Computed values

[DFT-PBEsol] Y5NiAu4 in P4/mmm, (110) surface, 7.5 Å film: surface energy = 1.1 J/m2
[DFT (r2SCAN)] Fe6Ga5 in C2/m, (021) surface: surface energy = 1.8 J/m2